Computed values

MACE-MPA-0 (machine-learned potential) run on K₂NaLiPbO₄ [Cm] finished: cell volume V = 285.7 Å³, number of atoms in the cell = 18
PBEsol run on ZrIr2Li [P4/mmm] finished: unit cell volume (4 atoms) = 59.46 Å³
mBEEF run on W₅TaAl₂ [P4̄m2] finished: unit cell volume = 121.6 Å³, number of formula units Z = 1, volume per atom = 15.21 Å³
r2SCAN+rVV10 run on K₂Al₂As₂O₇ [P3̄m1] finished: volume of the unit cell = 207.7 Å³, number of atoms in the cell = 13, volume per atom = 15.98 Å³
PBEsol run on Li₂MnSiSe₄ [I4̄] finished: unit cell volume (Z = 2) = 368.2 Å³
OFR2 run on CaMgNiGa₂ [P4/mmm] finished: unit cell volume (Z = 1) = 97.14 Å³, volume per atom = 19.43 Å³
vdW-DF2 run on Sn₃Se₄Te₂ [P3̄m1] finished: cell volume V = 289.8 Å³, number of formula units Z = 1
r2SCAN+rVV10 run on aluminum antimonide [P6₃mc] finished: volume of the conventional unit cell (12 atoms) = 350.0 Å³, volume per atom = 29.17 Å³
PBE run on TiNiAl₂ [Fm3̄m] finished: unit-cell volume = 227.2 Å³, number of formula units Z = 4, volume per atom = 14.20 Å³
r2SCAN run on La₂Rh₃Zn [R3̄m] finished: unit cell volume (hexagonal axes) = 340.6 Å³, number of formula units Z = 3
PBEsol run on In2Ga4AsN3Sb2 [P1] (remark: doubtful: it relaxed to a cell whose proportions differ from the given one's by over 8%) finished: volume of the conventional unit cell = 231.0 Å³, number of atoms in the cell = 12
r2SCAN run on cadmium metasilicate [C2/c] finished: unit cell volume (40 atoms) = 487.6 Å³, volume per atom = 12.19 Å³
MACE-MPA-0 (machine-learned potential) run on Ca₂AuAsO₆ [C2/m] finished: volume of the conventional unit cell = 258.3 Å³, number of atoms in the cell = 20
r2SCAN run on CaMgF₄ [C2/c] finished: unit cell volume (24 atoms) = 293.5 Å³
PBEsol run on HgTe [P3221] finished: unit cell volume = 174.7 Å³, number of atoms in the cell = 6
PBE run on ScGa₄AlN₆ [P3m1] finished: unit cell volume = 144.7 Å³, number of formula units Z = 1
r2SCAN run on molybdenum diphosphide [Pnma] finished: volume of the conventional unit cell = 405.1 Å³, number of atoms in the cell = 24
r2SCAN run on BaNiIn₂ [Cmcm] finished: unit cell volume (16 atoms) = 414.7 Å³
r2SCAN run on In₃Al₂As₂Sb₃ [Cm] finished: unit cell volume = 599.5 Å³, number of formula units Z = 2
r2SCAN run on WMo₃ [Fm3̄m] finished: volume of the unit cell = 251.4 Å³, number of formula units Z = 4, volume per atom = 15.71 Å³
r2SCAN+U run on Li3V5O8 [R-3m] finished: unit cell volume (hexagonal axes, Z = 3) = 441.1 Å³, volume per atom = 9.190 Å³
AM05 run on stannite CuZn₂InS₄ [I4̄2m] finished: volume of the conventional unit cell (16 atoms) = 322.3 Å³, volume per atom = 20.14 Å³
vdW-DF3-opt2 run on RbKO [R3̄m] finished: cell volume (hexagonal axes, 18 atoms) = 460.1 Å³, volume per atom = 25.56 Å³
MACE-MPA-0 (machine-learned potential) run on tetragonal BaNi₂As₂ [I4/mmm] finished: unit-cell volume (10 atoms) = 202.0 Å³, volume per atom = 20.20 Å³
PBE run on europium ditelluride [Pnma] finished: unit cell volume = 379.8 Å³, number of atoms in the cell = 12, volume per atom = 31.65 Å³
LDA run on BO₂N [Pmm2] (remark: doubtful: it relaxed to a cell whose proportions differ from the given one's by over 8%) finished: conventional cell volume (Z = 1) = 33.17 Å³
r2SCAN run on ScZrRu₂ [Fm3̄m] finished: unit cell volume (Z = 4) = 268.0 Å³
SG4 run on CaMgZn₂In [I4̄m2] finished: volume of the conventional unit cell (10 atoms) = 217.5 Å³, volume per atom = 21.75 Å³
PBEsol run on Mg7ZnO8 [Cmmm] finished: cell volume V = 300.2 Å³, number of atoms in the cell = 32, volume per atom = 9.380 Å³
r2SCAN run on Ca₃Pt₂In₃ [P6̄2m] finished: cell volume (Z = 1) = 194.9 Å³
r2SCAN run on TaRuNiAl [P4mm] finished: unit cell volume = 55.78 Å³, number of formula units Z = 1
PBEsol run on V₃Se₄ [P6₃/m] finished: unit-cell volume = 254.4 Å³, number of atoms in the cell = 14